Calculated properties

CaBi₂O₅ [C2/c, monoclinic]
functional: r2SCAN
cell volume V (Z = 12): 1647 Å³
volume per atom: 17.16 Å³

KZnP [P6̄m2, hexagonal]
functional: MS1
volume of the conventional unit cell (Z = 1): 73.68 Å³
volume per atom: 24.56 Å³

HfTiMoO6 [P42nm]
functional: r2SCAN+U
unit-cell volume: 207.5 Å³
number of atoms in the cell: 18

NdCo2P2 [I4/mmm]
functional: PBEsol
conventional cell volume: 139.6 Å³
number of atoms in the cell: 10
volume per atom: 13.96 Å³

Ge₂Ga₂Se₅ [P3̄m1, trigonal]
functional: LDA
volume of the unit cell: 188.4 Å³
number of formula units Z: 1

CaCdSn [P-62m]
functional: PBEsol
volume of the conventional unit cell (9 atoms): 228.6 Å³

LiMoO2 [C2/m]
functional: r2SCAN+U
unit cell volume (Z = 2): 81.04 Å³
volume per atom: 10.13 Å³

LaTeO [Cmce, orthorhombic]
functional: PBEsol
unit cell volume (Z = 8): 549.3 Å³

NbTiRuC [P6̄m2, hexagonal]
functional: HSEsol
volume of the unit cell: 101.7 Å³
number of atoms in the cell: 8

Al₅NPAs₃ [Imm2, orthorhombic]
functional: r2SCAN
cell volume V: 383.5 Å³
number of formula units Z: 2

Rh3Te4 [C2/m]
functional: LDA
conventional cell volume (Z = 2): 299.0 Å³

chalcopyrite silver aluminium sulfide
functional: AM05
conventional cell volume: 333.4 Å³
number of atoms in the cell: 16
volume per atom: 20.84 Å³

CaAgCu₄ [F4̄3m, cubic]
functional: PET-MAD-S 1.6 (machine-learned potential)
unit cell volume: 358.5 Å³
number of formula units Z: 4

Si2ZrTiO8 [Pmm2]
functional: PBEsol
volume of the unit cell: 132.0 Å³
number of formula units Z: 1

Sc₅Ta₄S [I4/mmm, tetragonal]
functional: r2SCAN
unit cell volume: 419.6 Å³
number of formula units Z: 2

CZTS [I4̄, tetragonal]
functional: PBEsol
unit cell volume (16 atoms): 311.0 Å³
volume per atom: 19.44 Å³